[the study of a defect (r²SCAN+rVV10, against HSE06's band edges)] Na3YBr6 in P21/c, interstitial H: ΔH_f of the defect at E_F = E_VBM + E_g/2 in its most favorable growth limit = 2.16 eV
[the study of a defect (r²SCAN, against HSE06's band edges)] Ag2CdSiTeS3 in Cm, Si on Te's site: ΔH_f of the defect at E_F = E_VBM + E_g/2 in its most favorable growth limit = 2.33 eV
[the study of a defect (r²SCAN+rVV10, against HSE06's band edges, with one trapped carrier's self-interaction removed)] Tl4AlBr3Cl4 in P63, point defect S_{Cl}: ΔH_f of the defect at E_F = E_VBM + E_g/2 in its most favorable growth limit = 0.41 eV
[the study of a defect (r²SCAN+rVV10, against HSE06's band edges)] MgHg3Te4 in P-43m, point defect H_{i}: ΔH_f of the defect at E_F = E_VBM + E_g/2 in its most favorable growth limit = 1.43 eV
[the study of a defect (r²SCAN, against HSE06's band edges)] beryllium diphosphide in C2/c, point defect Ge_{P}: ΔH_f of the defect at E_F = E_VBM + E_g/2 in its most favorable growth limit = 1.36 eV
[the study of a defect (r²SCAN, against HSE06's band edges, with one trapped carrier's self-interaction removed)] strontium dioxide in Immm, point defect Rb_{Sr}: ΔH_f of the defect at E_F = E_VBM + E_g/2 in its most favorable growth limit = -0.25 eV
[the study of a defect (r²SCAN, against HSE06's band edges, with one trapped carrier's self-interaction removed)] Al8SbAs7 in F-43m, point defect Sn_{Sb}: ΔH_f of the defect at E_F = E_VBM + E_g/2 in its most favorable growth limit = 1.23 eV, formation energy of the defect on its preferred site (Fermi level at midgap, most favourable chemical potentials) = 1.23 eV
[the study of a defect (r²SCAN, against HSE06's band edges)] weberite-type La3TaO7 in Cmcm, interstitial H: ΔH_f of the defect at E_F = E_VBM + E_g/2 in its most favorable growth limit = 0.41 eV